First-principles data

When a film of hexagonal Zn (0001) on tetragonal Si$_3$Ge (210) [diamond structure (310)] is calculated with r2SCAN+rVV10 with HSE06 band edges (remark: this method failed a lab check: a barrier's change between two metals on one substrate), the electron Schottky barrier is 0.53 eV and the hole Schottky barrier is 0.29 eV. We ran DFT-r2SCAN on LiZrP (space group I4/mmm) and found that its mean Bader charge on lithium atoms is 0.83 e, its mean Bader charge on zirconium atoms is 1.24 e and its mean Bader charge on phosphorus atoms is -2.07 e.